First-principles data

r2SCAN meta-GGA predicts that cubic Pd<sub>3</sub>CdH (space group No. 221) has a density of 10.92 g/cc, a signed distance to the hull of all other phases (positive above) of -52 meV per atom, an atomization energy per atom of 3.45 eV per atom and a density of states at the Fermi level of 0.55 per eV per atom.
r2SCAN meta-GGA gives tetragonal KNaNdNbO<sub>5</sub> (space group No. 129) a density of 4.64 g/cc and a signed distance to the hull of all other phases (positive above) of -20 meV per atom.
r2SCAN+rVV10 predicts that Hg3SO4 (space group C2) has a density of 8.31 g/cc, a signed distance to the hull of all other phases (positive above) of 48 meV per atom and an atomization energy per atom of 2.98 eV per atom.
r2SCAN meta-GGA gives tetragonal Rh<sub>3</sub>Tl<sub>4</sub>Bi<sub>2</sub> (space group No. 140) a density of 12.91 g/cc, a signed distance to the hull of all other phases (positive above) of 50 meV per atom, an atomization energy per atom of 3.29 eV per atom and a density of states at the Fermi level of 0.49 per eV per atom.
r2SCAN meta-GGA predicts that rhombohedral Li<sub>2</sub>Pd<sub>3</sub> (space group No. 166) has a density of 7.92 g/cc, an atomization energy per atom of 3.42 eV per atom and a density of states at the Fermi level of 0.452 per eV per atom.
r2SCAN meta-GGA gives Sc6RuTe2 (space group P-62m) a density of 5.23 g/cc, a signed distance to the hull of all other phases (positive above) of -12 meV per atom, an atomization energy per atom of 4.68 eV per atom and a density of states at the Fermi level of 0.96 per eV per atom.
Measurements on HoAgSe2 (tetragonal, AgYbS2 type, I41md) find a density of 7.42 g/cm³ (X-ray). r2SCAN meta-GGA predicts that monoclinic HoAgSe<sub>2</sub> (space group No. 14) has a density of 7.86 g/cc and a signed distance to the hull of all other phases (positive above) of 82 meV per atom.
r2SCAN meta-GGA predicts that tetragonal CaBi<sub>2</sub>O<sub>4</sub>Br (space group No. 123) has a density of 7.10 g/cc, an atomization energy per atom of 4.08 eV per atom and a density of states at the Fermi level of 0.51 per eV per atom.
r2SCAN meta-GGA predicts that tetragonal FeCoPd<sub>2</sub> (space group No. 139) has a density of 10.13 g/cc, a signed distance to the hull of all other phases (positive above) of 69 meV per atom, an atomization energy per atom of 4.48 eV per atom and a density of states at the Fermi level of 0.45 per eV per atom.
When TlBr (Pm-3m) is measured, the density is 7.6 g/cm³ and the cohesive energy is 2.4 eV per atom. r2SCAN+rVV10 predicts that TlBr (space group R-3) has a density of 6.87 g/cc, a signed distance to the hull of all other phases (positive above) of 42 meV per atom and an atomization energy per atom of 2.83 eV per atom.
r2SCAN meta-GGA gives orthorhombic MgCoSi (space group No. 74) a density of 4.64 g/cc, an atomization energy per atom of 3.95 eV per atom and a density of states at the Fermi level of 0.377 per eV per atom.
As measured, Mn2SiO4 (olivine, Pnma) has a density of 4.04 g/cm³. r2SCAN+U gives Mn2SiO4 (space group I-42d) a density of 3.88 g/cc and a signed distance to the hull of all other phases (positive above) of 13 meV per atom.
r2SCAN meta-GGA predicts that rhombohedral ordered Ga<sub>1.5</sub>Al<sub>0.5</sub>O<sub>3</sub> (space group No. 146) has a density of 5.90 g/cc, a signed distance to the hull of all other phases (positive above) of 18 meV per atom and an atomization energy per atom of 5.29 eV per atom.
r2SCAN+U predicts that orthorhombic KMn<sub>3</sub>O<sub>6</sub> (space group No. 63) has a density of 3.52 g/cc and a signed distance to the hull of all other phases (positive above) of 1 meV per atom.
r2SCAN+U predicts that monoclinic Bi<sub>2</sub>CoMnO<sub>6</sub> (space group No. 14) has a density of 8.82 g/cc and a signed distance to the hull of all other phases (positive above) of 29 meV per atom.
r2SCAN+rVV10 predicts that monoclinic CuNbCl<sub>6</sub> (space group No. 8) has a density of 3.23 g/cc, a signed distance to the hull of all other phases (positive above) of 1 meV per atom and an atomization energy per atom of 3.69 eV per atom.